Simulation summary

According to DFT (PBEsol), BaSrCuAs2 (Cmc2_1, #36) has a longest Ba bond length in the first coordination shell of 3.874 Å.